MgAl2Te4 [R-3m] was studied in BEEF-vdW, where its directionally averaged hole effective mass (harmonic mean) equals 1.042 m_0, its shear modulus (VRH average) equals 6.57 GPa, its polycrystalline Young's modulus (Hill) equals 17.56 GPa, its elastic constant C11 equals 59.25 GPa and its elastic constant C12 equals 21.61 GPa. Within rev-vdW-DF2, Li2N2C2SO [Pm] (remark: doubtful) is found to have a directionally averaged hole effective mass (harmonic mean) of 1.032 m_0. Within r2SCAN, Ba2SrO3 [Immm] (remark: doubtful) is found to have a directionally averaged hole effective mass (harmonic mean) of 0.978 m_0. Within PBEsol, ordered Ga0.5Al0.5P0.25As0.75 [Pmm2] is found to have a directionally averaged hole effective mass (harmonic mean) of 0.195 m_0, a shear modulus (VRH average) of 42.99 GPa, a polycrystalline Young's modulus (Hill) of 108.1 GPa, an isotropic Poisson ratio (VRH) of 0.257, a HV (empirical estimate) of 6.492 GPa and an aggregate compressional wave velocity VP of 5.591 km/s. β-O [R-3m] was studied in HSE06+D3 (remark: doubtful), where its directionally averaged hole effective mass (harmonic mean) equals 4.867 m_0. Within PBEsol, BaPtH2 [R-3m] (remark: doubtful: it relaxed to a cell whose proportions differ from the given one's by over 8%) is found to have a directionally averaged hole effective mass (harmonic mean) of 0.601 m_0, a shear modulus (VRH average) of 11.41 GPa, a polycrystalline Young's modulus (Hill) of 30.72 GPa, an elastic constant C11 of 74.11 GPa and an elastic constant C12 of 35.39 GPa. Within rVV10, C18H16Cl2N4Pd [P-1] (remark: doubtful) is found to have a directionally averaged hole effective mass (harmonic mean) of 6.080 m_0. NaTlIn2Cl4 [P2/m] was studied in PBEsol (remark: doubtful), where its directionally averaged hole effective mass (harmonic mean) equals 0.318 m_0. CaC2 [I4/mmm] ((110)-plane biaxial strain: -1.2%) was studied in PBEsol, where its directionally averaged hole effective mass (harmonic mean) equals 2.132 m_0, its E_strain equals 2.919 meV/atom and its average in-plane stress (tensile positive) equals -2.476 GPa. ZnGa2Se2S2 [Cmm2] (SL with (m, n) = (1, 1)) was studied in HSE06 (remark: doubtful), where its directionally averaged hole effective mass (harmonic mean) equals 0.614 m_0. Within HSE06, Y2CoCrO6 [R-3] is found to have a directionally averaged hole effective mass (harmonic mean) of 2.247 m_0 and a largest atomic spin magnetic moment of 2.395 Bohr magnetons. Within PBEsol, Cs4SiCN4 [C2/m] (remark: doubtful) is found to have a directionally averaged hole effective mass (harmonic mean) of 2.762 m_0.